DFT results

Calculations on GaIn₃TeSeS₂ [#6] with optB88-vdW yield a formation energy of -0.53 eV atom⁻¹. With DFT (r2SCAN), we obtain for Ir₂RhMg₃Y₂La [#38] (remark: metallic, and in good metals electrons carry most of the heat) a bulk/shear modulus ratio of 2.56, a longitudinal speed of sound of 4.22 km/s, a shear wave velocity of 2.14 km/s, a Debye velocity of 2.39 km/s, a Debye characteristic temperature of 258 K and a minimum lattice thermal conductivity of 0.62 W/m-K.